{"formula": "Rh2In2Ga", "sg": "Immm", "xc": "r2SCAN", "field gradient Vzz (Ga) [×10²¹ V/m²]": 17.7, "field gradient's asymmetry (Ga)": 0.56, "quadrupole coupling size (Ga) [MHz]": 73.0, "highest NQR line (Ga) [MHz]": 38.4}
{"formula": "La4AgGa2", "sg": "R-3m", "xc": "r2SCAN", "field gradient Vzz (Ag) [×10²¹ V/m²]": 1.27, "field gradient's asymmetry (Ag)": 0.00, "field gradient Vzz (Ga) [×10²¹ V/m²]": 0.51, "field gradient's asymmetry (Ga)": 0.00, "quadrupole coupling size (Ga) [MHz]": 2.12, "highest NQR line (Ga) [MHz]": 1.06}
{"formula": "PuCdSb2", "sg": "P4/nmm", "xc": "r²SCAN+rVV10", "field gradient Vzz (Cd) [×10²¹ V/m²]": -3.25, "field gradient's asymmetry (Cd)": 0.00}
{"formula": "Ti3RhN", "sg": "Pm-3m", "xc": "r2SCAN", "field gradient Vzz (Ti) [×10²¹ V/m²]": -7.86, "field gradient's asymmetry (Ti)": 0.00, "quadrupole coupling size (Ti) [MHz]": 46.9, "highest NQR line (Ti) [MHz]": 10.1, "field gradient Vzz (Rh) [×10²¹ V/m²]": 0.00, "field gradient Vzz (N) [×10²¹ V/m²]": 0.00}
{"formula": "Ta5GaB2", "sg": "I4/mcm", "xc": "r2SCAN", "field gradient Vzz (Ga) [×10²¹ V/m²]": 1.81, "field gradient's asymmetry (Ga)": 0.00, "quadrupole coupling size (Ga) [MHz]": 7.49, "highest NQR line (Ga) [MHz]": 3.75, "field gradient Vzz (B) [×10²¹ V/m²]": 0.72, "field gradient's asymmetry (B)": 0.13}
{"formula": "Ba4AgInO", "sg": "Cmcm", "xc": "r2SCAN", "field gradient Vzz (O) [×10²¹ V/m²]": 2.48, "field gradient's asymmetry (O)": 0.15}
{"formula": "Fe6RhPt", "sg": "P4/mmm", "xc": "r2SCAN", "field gradient Vzz (Rh) [×10²¹ V/m²]": 2.50, "field gradient's asymmetry (Rh)": 0.00}
{"formula": "Ra2LuMoO6", "sg": "Immm", "xc": "r²SCAN+U", "field gradient Vzz (Ra) [×10²¹ V/m²]": -6.63, "field gradient's asymmetry (Ra)": 0.31, "field gradient Vzz (Lu) [×10²¹ V/m²]": -3.97, "field gradient's asymmetry (Lu)": 0.44, "quadrupole coupling size (Lu) [MHz]": 335, "highest NQR line (Lu) [MHz]": 70.3}
{"formula": "SrThI6", "sg": "C2/c", "xc": "r²SCAN+rVV10", "field gradient Vzz (Sr) [×10²¹ V/m²]": 1.12, "field gradient's asymmetry (Sr)": 0.45, "quadrupole coupling size (Sr) [MHz]": 8.25, "highest NQR line (Sr) [MHz]": 1.35, "field gradient Vzz (Th) [×10²¹ V/m²]": 1.28, "field gradient's asymmetry (Th)": 0.49}
{"formula": "RbH2ICl8", "sg": "P-1", "xc": "r²SCAN+rVV10", "field gradient Vzz (Rb) [×10²¹ V/m²]": -4.57, "field gradient's asymmetry (Rb)": 0.84, "quadrupole coupling size (Rb) [MHz]": 14.8, "highest NQR line (Rb) [MHz]": 8.20, "field gradient Vzz (H) [×10²¹ V/m²]": 2.23, "field gradient's asymmetry (H)": 0.01}
{"formula": "SrTaTeO6", "sg": "P-31c", "xc": "r2SCAN", "field gradient Vzz (Sr) [×10²¹ V/m²]": -0.68, "field gradient's asymmetry (Sr)": 0.00, "quadrupole coupling size (Sr) [MHz]": 5.01, "highest NQR line (Sr) [MHz]": 0.835, "field gradient Vzz (Ta) [×10²¹ V/m²]": 4.80, "field gradient's asymmetry (Ta)": 0.00}
{"formula": "Fr2LiMoBr6", "sg": "Fm-3m", "xc": "r²SCAN+U+rVV10", "field gradient Vzz (Fr) [×10²¹ V/m²]": 0.012, "field gradient's asymmetry (Fr)": 0.00, "field gradient Vzz (Li) [×10²¹ V/m²]": 0.00, "field gradient Vzz (Mo) [×10²¹ V/m²]": -0.007, "field gradient's asymmetry (Mo)": 0.00, "quadrupole coupling size (Mo) [MHz]": 0.0035}